hcp lithium; PBE+D3; unit cell volume: 37.78 Å³; number of atoms in the cell: 2
VMnCoGa (space group F-43m, no. 216); r²SCAN; unit cell volume: 196.3 Å³; number of atoms in the cell: 16
CsBa2NpI8 (space group P2/m, no. 10); r2SCAN+U; unit cell volume: 651.6 Å³; number of formula units Z: 1
IrGa (space group P6_3/mmc, no. 194); rSCAN; unit cell volume (Z = 2): 63.29 Å³